DFT results

We ran LDA on HfVSe$_2$Te$_2$ in No. 10 (remark: doubtful) and found that its unit-cell volume (Z = 1) is 137.9 Å³ and its volume per atom is 22.98 Å³.
When SrAl$_2$ThO$_6$ in No. 155 is calculated with r²SCAN, the unit cell volume (hexagonal axes) is 322.2 Å³ and the number of atoms in the cell is 30.
When NaSnP in No. 160 is calculated with HSE06+D3, the unit cell volume (hexagonal axes, 9 atoms) is 218.2 Å³.
We ran PET-OMat-S (machine-learned potential) on ordered Mg$_{0.25}$Cd$_{0.25}$Hg$_{0.25}$Zn$_{0.25}$Te in No. 82 and found that its volume of the conventional unit cell (16 atoms) is 546.9 Å³ and its volume per atom is 34.18 Å³.
When CaMgCu$_2$Ga$_2$ in No. 164 is calculated with r²SCAN, the conventional cell volume (Z = 1) is 109.0 Å³.
When Tb3Fe5O12 in Ia-3d is calculated with r2SCANh, the cell volume (160 atoms) is 1891 Å³.
When Rb$_4$MoO$_4$(O$_2$) in No. 1 is calculated with r2SCAN+rVV10, the unit cell volume (Z = 1) is 244.4 Å³.
When NiHgPb$_4$ in No. 97 is calculated with GGA-PBE, the cell volume (Z = 2) is 314.2 Å³.
When LuOs$_2$Ge$_2$ in No. 139 is calculated with MACE-MPA-0 (machine-learned potential), the volume of the unit cell is 177.3 Å³ and the number of atoms in the cell is 10.
We ran GGA-PBEsol on SbCrF$_6$ in No. 148 (remark: doubtful: two programs disagree under PBEsol) and found that its volume of the conventional unit cell (hexagonal axes) is 362.7 Å³ and its number of atoms in the cell is 24.
When bcc In is calculated with GGA-PBEsol, the unit cell volume (2 atoms) is 51.56 Å³.
When Ga$_2$O$_3$ in No. 148 is calculated with GGA-PBEsol, the unit cell volume (hexagonal axes, 30 atoms) is 305.2 Å³.
When NpNi$_2$Ge$_2$ in No. 139 is calculated with r²SCAN (remark: not the ground state), the conventional cell volume (Z = 2) is 161.4 Å³.
We ran r²SCAN on InGa$_2$BN$_4$ in No. 160 and found that its conventional cell volume (hexagonal axes, 24 atoms) is 264.6 Å³ and its volume per atom is 11.02 Å³.
We ran r²SCAN on CdHgZn$_4$Te$_6$ in No. 156 and found that its cell volume (Z = 1) is 369.5 Å³.
We ran MACE-MPA-0 (machine-learned potential) on Lu$_2$CN$_2$O$_2$ in No. 194 and found that its unit-cell volume is 184.5 Å³ and its number of atoms in the cell is 14.